r2SCAN+rVV10 run on Ag7Te4 (P4332) finished: magnetic moment = 0.00 μB/formula unit
r2SCAN+U run on KCuNiF6 (P42/mmc) finished: magnetic moment = 0.00 μB/formula unit
HSE run on LaHBrF (R-3m) finished: magnetic moment = 0.00 μB/formula unit
r2SCAN+rVV10 run on In2Se2S (Cm) finished: magnetic moment = 0.00 μB/formula unit
r²SCAN run on YCo4Ga (F-43m) finished: magnetic moment = 6.38 μB/formula unit
r²SCAN run on ZrWO4F2 (P1) finished: magnetic moment = 0.00 μB/formula unit
r2SCAN+U+rVV10 run on CuOs2F12 (P-1) finished: magnetic moment = 0.00 μB/formula unit
r²SCAN run on MnFe2In3 (Cmmm) (remark: another spin order may be lower) finished: magnetic moment = 8.41 μB/formula unit
r²SCAN run on K3NiVO4 (Cmcm) (remark: another spin order may be lower) finished: magnetic moment = 1.24 μB/formula unit
WC run on CrS (P63/mmc) (remark: not the ground state) finished: magnetic moment = 2.39 μB/formula unit
r²SCAN run on MnPdTe2 (P-3m1) finished: magnetic moment = 3.69 μB/formula unit
r²SCAN run on SrLaC4 (Imma) finished: magnetic moment = 0.00 μB/formula unit
r2SCAN+rVV10 run on MgZnPN3 (Cc) finished: magnetic moment = 0.00 μB/formula unit
r²SCAN run on L12 Mn3Pt finished: magnetic moment = 12.28 μB/formula unit
r²SCAN run on Na2BF3(BF4)2 (P1) finished: magnetic moment = 0.00 μB/formula unit
GGA-PBE run on RbTlO2 (R-3m) finished: magnetic moment = 0.00 μB/formula unit
HSE run on wurtzite LiI finished: magnetic moment = 0.00 μB/formula unit
DFT-LDA run on Mn2PBr (P3m1) finished: magnetic moment = 0.20 μB/formula unit
r2SCAN+rVV10 run on PdAu7 (Fm-3m) finished: magnetic moment = 0.00 μB/formula unit
GGA-PBEsol run on VBO4 (I-4) finished: magnetic moment = 0.00 μB/formula unit
r²SCAN run on MgSiF6 (R-3) finished: magnetic moment = 0.00 μB/formula unit
r2SCAN+U run on SrCeTi2O6 (I-42m) finished: magnetic moment = 0.00 μB/formula unit
r2SCAN+rVV10 run on Ge2Te3 (P-3) finished: magnetic moment = 0.00 μB/formula unit
GGA-PBEsol run on Heusler MnCo2Ge finished: magnetic moment = 4.99 μB/formula unit
LAK run on RbMoBr6 (R-3m) finished: magnetic moment = 1.00 μB/formula unit
r2SCANh run on NbSi15B8P8 (C2) finished: magnetic moment = 0.00 μB/formula unit
r2SCANh run on Ta2O5 (C2) finished: magnetic moment = 0.00 μB/formula unit
r2SCAN+D3(BJ) run on orthorhombic CuGeO3 (Pmma) (remark: not the ground state) finished: magnetic moment = 1.0 μB/formula unit
r²SCAN run on RbMn2AsTe (I4mm) finished: magnetic moment = 0.00 μB/formula unit
r²SCAN run on BaSrAlVO6 (F-43m) finished: magnetic moment = 0.00 μB/formula unit
r2SCAN-L run on Sm2O3 (P-3m1) (remark: other calculations of this phase find no net moment) finished: magnetic moment = 10.0 μB/formula unit
r²SCAN run on La2ScNiPt2C4 (P4/mmm) (remark: the magnetic order is undecided) finished: magnetic moment = 0.55 μB/formula unit